{"compound": "Ir2Ni", "space_group": "P-3m1", "system": "(11-20)-plane biaxial strain: +1.5%", "method": "DFT (r2SCAN)", "mean atomic volume [Å³/atom]": 13.4}
{"compound": "K2HgZn3F12", "space_group": "C2/m", "method": "DFT (r2SCAN)", "mean atomic volume [Å³/atom]": 15.5}
{"compound": "SrPd2GaAl", "space_group": "P4/nmm", "method": "DFT (r2SCAN)", "mean atomic volume [Å³/atom]": 19.9}
{"compound": "CaInN", "space_group": "P4/nmm", "method": "optB86b-vdW", "mean atomic volume [Å³/atom]": 18.1}
{"compound": "Lu8MnGe3O20", "space_group": "P1", "method": "DFT (r2SCAN)", "mean atomic volume [Å³/atom]": 13.3}
{"compound": "Ti2Al3", "space_group": "Fdd2", "method": "PET-OMAD-S (machine-learned potential)", "mean atomic volume [Å³/atom]": 15.9}
{"compound": "ordered Hf0.5Zr0.5MoS2Se2", "space_group": "C2/m", "method": "rev-vdW-DF2", "mean atomic volume [Å³/atom]": 20.8}
{"compound": "Cd2Ge3O8", "space_group": "C2/m", "method": "DFT (r2SCAN)", "mean atomic volume [Å³/atom]": 11.5}
{"compound": "CoRuP2", "space_group": "P21/m", "system": "uniaxially strained by +0.5% along [010]", "method": "DFT (r2SCAN)", "mean atomic volume [Å³/atom]": 12.6}
{"compound": "KClF6", "space_group": "R-3m", "system": "(11-20)-plane biaxial strain: -0.8%", "method": "hybrid DFT (HSE06)", "mean atomic volume [Å³/atom]": 15.6}
{"compound": "AgAuIn2", "space_group": "P21/c", "system": "2/2 SL", "method": "DFT-PBEsol", "mean atomic volume [Å³/atom]": 20.5}
{"compound": "Mg3Sn2S2Te3", "space_group": "R3m", "method": "hybrid DFT (HSE06)", "mean atomic volume [Å³/atom]": 25.2}
{"compound": "Cs2Cu2NiF6", "space_group": "C2/m", "method": "r2SCAN+U", "mean atomic volume [Å³/atom]": 16.6}
{"compound": "Na4Br2IClF4", "space_group": "Amm2", "method": "DFT-PBEsol", "mean atomic volume [Å³/atom]": 20.2}
{"compound": "Li2CdSiSe3Te", "space_group": "Cm", "method": "hybrid DFT (HSE06)", "mean atomic volume [Å³/atom]": 25.4}
{"compound": "Ra3Nb2S7", "space_group": "I4/mmm", "method": "r2SCAN+rVV10", "mean atomic volume [Å³/atom]": 25.5}